At the r2SCAN+rVV10 level, RbY<sub>2</sub>InSe<sub>4</sub> [P-6m2, No. 187] shows a mean Bader charge (Rb) of 0.79 e, a mean Bader charge (Y) of 1.96 e, a mean Bader charge (In) of 0.65 e and a mean Bader charge (Se) of -1.34 e. According to r²SCAN, EuGdCuS<sub>3</sub> [Cmcm, No. 63] has a mean Bader charge (Eu) of 1.53 e, a mean Bader charge (Gd) of 1.87 e, a mean Bader charge (Cu) of 0.39 e and a mean Bader charge (S) of -1.26 e. At the r²SCAN level, Sc<sub>2</sub>RhIrIn<sub>4</sub> [Amm2, No. 38] shows a mean Bader charge (Sc) of 1.58 e, a mean Bader charge (Rh) of -1.44 e, a mean Bader charge (Ir) of -1.78 e and a mean Bader charge (In) of 0.02 e. At the r²SCAN level, Ni<sub>2</sub>PdGe<sub>2</sub> [Immm, No. 71] shows a mean Bader charge (Ni) of -0.02 e, a mean Bader charge (Pd) of -0.29 e and a mean Bader charge (Ge) of 0.16 e. At the r²SCAN level, Y<sub>2</sub>Pd<sub>9</sub>Sn [P4/mmm, No. 123] shows a mean Bader charge (Y) of 1.74 e, a mean Bader charge (Pd) of -0.48 e and a mean Bader charge (Sn) of 0.88 e. At the r²SCAN level, Mn<sub>2</sub>RuIr [P4/mmm, No. 123] shows a mean Bader charge (Mn) of 0.73 e, a mean Bader charge (Ru) of -0.39 e and a mean Bader charge (Ir) of -1.06 e. According to r2SCAN+rVV10, ScSbSe3 [P21/m] has a mean Bader charge (Sc) of 1.79 e, a mean Bader charge (Sb) of 1.03 e and a mean Bader charge (Se) of -0.94 e. At the r²SCAN level, K<sub>8</sub>Rh<sub>3</sub>O<sub>8</sub> [C2/m, No. 12] shows a mean Bader charge (K) of 0.82 e, a mean Bader charge (Rh) of 0.67 e and a mean Bader charge (O) of -1.08 e. At the r²SCAN level, LiCaP [Pnma] shows a mean Bader charge (Li) of 0.85 e, a mean Bader charge (Ca) of 1.40 e and a mean Bader charge (P) of -2.26 e. At the r²SCAN level, Y<sub>3</sub>Ru<sub>2</sub>Ge<sub>3</sub> [Cmcm, No. 63] shows a mean Bader charge (Y) of 1.64 e, a mean Bader charge (Ru) of -1.06 e and a mean Bader charge (Ge) of -0.93 e. According to r²SCAN, CaSbO(AsO<sub>4</sub>) [P2<sub>1</sub>2<sub>1</sub>2<sub>1</sub>, No. 19] has a mean Bader charge (Ca) of 1.66 e, a mean Bader charge (Sb) of 1.97 e, a mean Bader charge (As) of 2.82 e and a mean Bader charge (O) of -1.29 e. According to r2SCAN+rVV10, CeOI2 [R3m] has a mean Bader charge (Ce) of 2.10 e, a mean Bader charge (O) of -1.19 e and a mean Bader charge (I) of -0.46 e. According to r²SCAN, VSnSb [Fddd] has a mean Bader charge (V) of 0.72 e, a mean Bader charge (Sn) of -0.24 e and a mean Bader charge (Sb) of -0.48 e. At the r²SCAN level, MnFeIr<sub>4</sub>Ga<sub>2</sub> [P4/mmm, No. 123] shows a mean Bader charge (Mn) of 0.97 e, a mean Bader charge (Fe) of 0.90 e, a mean Bader charge (Ir) of -0.87 e and a mean Bader charge (Ga) of 0.82 e. At the r²SCAN level, Ni<sub>6</sub>IrZn<sub>3</sub> [P2<sub>1</sub>/m, No. 11] shows a mean Bader charge (Ni) of -0.06 e, a mean Bader charge (Ir) of -0.38 e and a mean Bader charge (Zn) of 0.24 e. At the r2SCAN+rVV10 level, Au<sub>2</sub>SiTe<sub>3</sub> [Cc, No. 9] shows a mean Bader charge (Au) of -0.18 e, a mean Bader charge (Si) of 0.76 e and a mean Bader charge (Te) of -0.13 e.